Compound  Symmetry  Functional  Conventional cell volume [Å³]  Number of atoms in the cell
CaAuCuGe₂  #119  SG4  184.9  10